compound	symmetry	case	theory	remark	effective DOS N_eff (T = 300 K) [×10¹⁹ per cm³]	modelled thermopower at 300 K for a carrier density of 1 × 10¹⁸ cm⁻³ [μV/K]	modeled maximum power factor at 300 K [μW/(cm K²)]	ion-clamped dielectric constant	static dielectric constant	energy of the highest-frequency phonon mode [meV]
delafossite AgAlO2	R-3m	holes	PBEsol on HSE06 bands	The mobility isn't shown to be converged with the carriers' mesh of wavevectors; The power factor isn't converged with the carriers' mesh of wavevectors	68	700	53	5.10	9.7	98